Computed values

Q: What does r²SCAN+U give for SrCrF5 [No. 15]?
A: The 1D u_rms(Sr) at 0 K is 0.040 angstrom, the 1D u_rms(Cr) at 0 K is 0.039 angstrom and the 1D u_rms(F) at 0 K is 0.072 angstrom.

Task: estimate the r²SCAN+rVV10 result for Mg2CdZnSe4 [No. 121].
Answer: 1D u_rms(Mg) at 0 K 0.060 angstrom, 1D u_rms(Cd) at 0 K 0.046 angstrom, 1D u_rms(Zn) at 0 K 0.050 angstrom and 1D u_rms(Se) at 0 K 0.045 angstrom

Task: estimate the r2SCAN meta-GGA result for Be3P2 [P42/nmc].
Answer: 1D u_rms(Be) at 0 K 0.071 angstrom and 1D u_rms(P) at 0 K 0.048 angstrom

Q: What does r²SCAN+rVV10 give for ordered Hf0.5Zr0.5S2 [No. 12]?
A: The 1D u_rms(Hf) at 0 K is 0.035 angstrom, the 1D u_rms(Zr) at 0 K is 0.042 angstrom and the 1D u_rms(S) at 0 K is 0.049 angstrom.

Task: estimate the r²SCAN+U result for Mn2P2O7 (manganese(II) pyrophosphate) [No. 14].
Answer: 1D u_rms(Mn) at 0 K 0.045 angstrom, 1D u_rms(P) at 0 K 0.040 angstrom and 1D u_rms(O) at 0 K 0.061 angstrom

Task: estimate the r²SCAN+U result for Ca2FeSbO6 [No. 14].
Answer: 1D u_rms(Ca) at 0 K 0.048 angstrom, 1D u_rms(Fe) at 0 K 0.038 angstrom, 1D u_rms(Sb) at 0 K 0.028 angstrom and 1D u_rms(O) at 0 K 0.056 angstrom

Q: What does r2SCAN meta-GGA give for delta-aluminium oxyhydroxide [No. 31]?
A: The 1D u_rms(Al) at 0 K is 0.042 angstrom, the 1D u_rms(O) at 0 K is 0.049 angstrom and the 1D u_rms(H) at 0 K is 0.111 angstrom.

Task: estimate the r2SCAN meta-GGA result for Sc5SiS4 [No. 87].
Answer: 1D u_rms(Sc) at 0 K 0.047 angstrom, 1D u_rms(Si) at 0 K 0.046 angstrom and 1D u_rms(S) at 0 K 0.048 angstrom